Task: estimate the r2SCAN+rVV10 result for I4/mcm Ta2B(101) on P-4m2 Ga2AsP(100) [zincblende (110)] (remark: this method failed a lab check: work of separation).
Answer: work per unit area to separate the interface into two free surfaces 3.37 J/m^2

Task: estimate the r2SCAN + SOC result for holes in RbNaTiO3 (space group C2/c).
Answer: (PF/τ)_max (300 K) 23 ×10¹⁰ W/(m K² s), (PF/τ)_max (600 K) 42 ×10¹⁰ W/(m K² s) and (PF/τ)_max (900 K) 51 ×10¹⁰ W/(m K² s)

Q: What does PBE0 give for the carbon–zirconium complex (CAl–ZrAl) in corundum (Al2O3) (remark: C_Al–Zr_Al(0) has rearranged away from the named sites)?
A: The binding energy E_b (> 0 is attractive) for C(Al)′ + Zr(Al)• → (C(Al)-Zr(Al))× is 2.03 eV.

Task: estimate the rVV10 result for GdFClI (space group R3m).
Answer: bulk modulus B_0 33 GPa

Q: What does r2SCAN + SOC give for BiO2 (space group C2/c)?
A: The thermoelectric power of the undoped crystal at 900 K with density-of-states scattering is -910 μV K⁻¹.

Task: estimate the r2SCAN+rVV10 result for CdZnTe2 (space group P-4m2).
Answer: D_calc 5.76 g cm⁻³, signed distance to the hull of all other phases (positive above) 12 meV per atom and cohesive energy 2.52 eV atom⁻¹

Task: estimate the r²SCAN result for a disordered solid solution of AgGa0.1Al0.9O2 (space group R-3m).
Answer: enthalpy of mixing 1.8 meV per atom, regular solution parameter Ω 0.081 eV per shared site, D_calc 6.40 g cm⁻³ and volume expansion relative to Vegard's rule 0.0 %

Q: What does r2SCAN+rVV10 give for PdAu2Bi2Sb2 (space group C2/m)?
A: The zz component of the Pd electric-field-gradient tensor in its principal axis system is -2.20 ×10²¹ V/m², the Pd NQCC (absolute value) is 35.2 MHz, the highest Pd NQR frequency is 10.4 MHz, the zz component of the Bi electric-field-gradient tensor in its principal axis system is 27.8 ×10²¹ V/m² and the EFG asymmetry (Bi) is 0.07.

Task: estimate the the study of a defect (r2SCAN, against HSE06's band edges) result for interstitial As in YAl2N3 (space group Cmc21).
Answer: energy of formation of the defect with the Fermi energy at the gap centre, in the growth limit that favours it 5.51 eV and energy to form the interstitial from its elemental reservoir at a mid-gap Fermi level 4.77 eV

Task: estimate the r²SCAN result for the vacancy–oxygen complex (Vac(Si)–O(i)) in beta-Si3N4 (space group P6_3/m) (remark: v_Si–O_i(0) can rearrange into a lower defect; v_Si–O_i(-1) can rearrange into a lower defect; v_Si–O_i can rearrange into a lower defect).
Answer: transition level ε(0/−1) measured from the VBM 0.91 eV

Q: What does HSE06 give for CaCoP2O7 (space group P-1)?
A: The size of the largest magnetic moment inside any cobalt atomic sphere is 2.67 μB.

Q: What does r²SCAN give for BaAu3Al (space group Immm)?
A: The zz component of the Ba electric-field-gradient tensor in its principal axis system is 5.40 ×10²¹ V/m², the EFG asymmetry (Ba) is 0.08, the Ba NQCC (absolute value) is 30.8 MHz, the highest Ba NQR frequency is 15.4 MHz, the zz component of the Al electric-field-gradient tensor in its principal axis system is 1.30 ×10²¹ V/m² and the EFG asymmetry (Al) is 0.13.